Computed values

With r²SCAN+rVV10, we obtain for orthorhombic Ag2S2SbSe (space group Cmc21, No. 36) a plasma energy of 1.32 eV, an rms band velocity at the Fermi level of 2.00 ×10⁵ m/s, an electrical resistivity times electron MFP of 62.3 ×10⁻¹⁶ Ω m², a minimum unscreened plasma frequency of 0.39 eV, a largest principal plasma frequency of 2.13 eV and a ρ × λ (best axis) of 25.5 ×10⁻¹⁶ Ω m².
Calculations on B19 IrW (space group Pmma, No. 51) with r²SCAN yield a crystal elongation from the Wulff construction of 1.03, a flatness of the crystal's equilibrium form of 1.06, a percentage of total facet area from the dominant form in the equilibrium morphology of 21.8 %, a weighted surface energy of the Wulff shape of 3.06 J/m2, an E_form (5 nm NP) of 0.061 eV atom⁻¹ and a sphericity of the Wulff shape of 0.94.
Calculations on tetragonal F6Ni2Pd (space group P42/mnm, No. 136) with r²SCAN+U yield a main component Vzz of the EFG tensor at Ni of -0.77 ×10²¹ V/m², a η of the EFG at Ni of 0.07, a magnitude of CQ(Ni) of 3.00 MHz and a highest zero-field quadrupole resonance frequency of the Ni nuclei of 1.50 MHz.
Calculations on hexagonal Co5Mo (space group P-62m, No. 189) with r²SCAN yield a second-order elastic constant C11 of 379 GPa, a second-order elastic constant C12 of 213 GPa, a second-order elastic constant C13 of 121 GPa, a second-order elastic constant C33 of 350 GPa and a second-order elastic constant C44 of 86.4 GPa.